Calculated properties

Q: What does r2SCAN with HSE06 band edges give for Nb vacancy in CuNbS3 in Pnma?
A: The transition level ε(-1/+1) measured from the VBM is 0.61 eV and the transition level ε(-1/+1) measured down from the CBM is 0.40 eV.

Q: What does r2SCAN+rVV10 with HSE06 band edges give for the N_Te defect in rhombohedral bismuth telluride in R-3m (Wyckoff site 6c, atomic coordinates 0, 0, 0.21)?
A: The transition level ε(-1/0) measured from the VBM is 0.00 eV and the transition level ε(-1/0) measured down from the CBM is 0.85 eV.

Q: What does hybrid DFT (HSE06) give for the V_B defect in okayamalite (Ca2SiB2O7) (remark: further charges may be stable)?
A: The transition level ε(+1/+3) measured from the VBM is 0.22 eV, the transition level ε(+1/+3) measured down from the CBM is 7.50 eV, the transition level ε(0/+1) measured from the VBM is 1.36 eV, the transition level ε(0/+1) measured down from the CBM is 6.37 eV, the transition level ε(-1/0) measured from the VBM is 2.13 eV and the transition level ε(-1/0) measured down from the CBM is 5.59 eV.

Task: estimate the DFT (r2SCAN) result for the W_In defect in IGZO (InGaZnO4) in P2/m (compositionally ordered alloy).
Answer: transition level ε(+1/+2) measured from the VBM 1.79 eV